Calculations on Ti3AlN (space group Pm-3m) with GGA-PBEsol yield a unit cell volume of 68.23 Å³ and a number of atoms in the cell of 5.
Calculations on hexagonal ordered Ge1.5Sn1.5N4 (space group P-6, No. 174) with GGA-PBEsol yield a unit cell volume (14 atoms) of 198.9 Å³.
Calculations on monoclinic Cd2 Mg1 Sb4 Zn1 (space group Pc, No. 7) with r²SCAN yield a volume of the conventional unit cell of 446.6 Å³ and a number of formula units Z of 2.
Calculations on Lu4BiP3 (space group I4/mmm) with r2SCAN+rVV10 yield a unit-cell volume of 367.7 Å³ and a number of formula units Z of 2.
Calculations on tetragonal magnesium gallate (MgGa2O4) (space group I4/mmm, No. 139) with r²SCAN yield a volume of the unit cell (Z = 2) of 146.3 Å³.
Calculations on tetragonal Ag1 Pd1 Sn2 (space group P4/mmm, No. 123) with HSE yield a unit cell volume (Z = 1) of 81.72 Å³.
Calculations on monoclinic Cu2 Na4 S3 (space group C2/m, No. 12) with r²SCAN yield a volume of the conventional unit cell (Z = 2) of 435.8 Å³ and a volume per atom of 24.21 Å³.
With MACE-MPA-0 (machine-learned potential), we obtain for Ti2Pt3 (space group Cmcm) a unit cell volume of 316.6 Å³ and a number of formula units Z of 4.